AgCuSe (space group Cmcm, orthorhombic) / r²SCAN / rms displacement along one axis at 298 K (Ag) 0.223 Å / rms displacement along one axis at 298 K (Cu) 0.161 Å / rms displacement along one axis at 298 K (Se) 0.139 Å
AuSe₃ (space group Pnma, orthorhombic) / r2SCAN+rVV10 / reflectance (450 nm) 35 % / reflectance (550 nm) 33 % / reflectance (633 nm) 36 % / reflectance (650 nm) 35 %